Computed values

Si3GeO8 [C2/m] by GGA-PBE => cell volume V 204.6 Å³, number of formula units Z 2, volume per atom 8.526 Å³
Ti2MgHfAs2 [I4mm] by SevenNet-0 (machine-learned potential) => cell volume V (12 atoms) 205.9 Å³, volume per atom 17.16 Å³
Zn2CdMgTe4 [I-42m] by r2SCAN+rVV10 => cell volume V 495.4 Å³, number of formula units Z 2
MoVP2 [P-6m2] by r²SCAN => cell volume V 55.36 Å³, number of formula units Z 1, volume per atom 13.84 Å³
MoMnN [I4_1md] by r²SCAN => cell volume V 139.3 Å³, number of formula units Z 4, volume per atom 11.61 Å³
Al4NbSc [F-43m] by MACE-MPA-0 (machine-learned potential) => cell volume V 405.8 Å³, number of formula units Z 4
Cu3Mg(OH)6Cl2 [P-3m1] by optB88-vdW => cell volume V (Z = 1) 195.7 Å³
niobium monosulfide [P-6m2] by GGA-PBEsol => cell volume V 30.29 Å³, number of atoms in the cell 2
V4Mg4B6O5 [R-3m] by GGA-PBE => cell volume V (hexagonal axes) 498.8 Å³, number of atoms in the cell 57
AgAlS2 [P3m1] by PBE+D3(BJ) => cell volume V 71.78 Å³, number of atoms in the cell 4, volume per atom 17.95 Å³
SnTl2HgI4 [C2/m] by MACE-MPA-0 (machine-learned potential) => cell volume V 684.0 Å³, number of atoms in the cell 16, volume per atom 42.75 Å³
Ta2Mn3O8 [I4_1/a] by PBE+U => cell volume V 1301 Å³, number of atoms in the cell 104, volume per atom 12.51 Å³
MnBi4S7 [C2/m] by r²SCAN => cell volume V 595.9 Å³, number of formula units Z 2, volume per atom 24.83 Å³
Zn3MgO4 [Cm] by SevenNet-l3i5 (machine-learned potential) => cell volume V 197.9 Å³, number of formula units Z 2
MgScAlO4 [R3m] by PET-OMAD-S (machine-learned potential) => cell volume V (hexagonal axes, Z = 3) 226.1 Å³
KRbN2F [C2/m] by LDA => cell volume V 361.4 Å³, number of atoms in the cell 20
In3Pd2 [P-3m1] by GGA-PBEsol => cell volume V (5 atoms) 98.18 Å³, volume per atom 19.64 Å³
molybdenum by GGA-PBEsol => cell volume V (2 atoms) 30.61 Å³, volume per atom 15.31 Å³
Rb3LuCl6 [R-3] by HISS => cell volume V (hexagonal axes) 1050 Å³, number of atoms in the cell 30
Ni2PtCoGe2 [P4mm] by r²SCAN (remark: doubtful: a missing or small moment may come from starting with too little spin, or none) => cell volume V 76.83 Å³, number of atoms in the cell 6
AlGa2InP4 [P3m1] by HSE => cell volume V 173.6 Å³, number of formula units Z 1
Cd2SeTe [P-4m2] by Stillinger-Weber (force field) => cell volume V 122.9 Å³, number of formula units Z 1
wurtzite GaN [P63mc] by LDA => cell volume V (Z = 2) 46.03 Å³
La3C2N2 [C2/m] by r2SCAN+rVV10 => cell volume V 249.1 Å³, number of formula units Z 2
Sn3CGe2 [Cm] by PET-MAD-S 1.6 (machine-learned potential) => cell volume V (24 atoms) 576.2 Å³, volume per atom 24.01 Å³
Rh7B3 [P6_3mc] by r²SCAN => cell volume V (20 atoms) 231.8 Å³
Fe4WNbTi6 [I4/mmm] by GGA-PBEsol => cell volume V 330.1 Å³, number of atoms in the cell 24
Al5GaInPAs6 [Cm] by optB88-vdW => cell volume V 670.5 Å³, number of atoms in the cell 28
Cd3AuSr2 [Imm2] by MACE-MPA-0 (machine-learned potential) => cell volume V (12 atoms) 352.5 Å³
sodium chloride [Cmmm] by r²SCAN => cell volume V 1529 Å³, number of atoms in the cell 40
MgSnPb3Se5 [Cm] by r²SCAN => cell volume V (20 atoms) 548.8 Å³, volume per atom 27.44 Å³
CuPd2W [Fmmm] by GGA-PBEsol (remark: doubtful: it relaxed to a cell whose proportions differ from the given one's by over 8%) => cell volume V (16 atoms) 222.4 Å³, volume per atom 13.90 Å³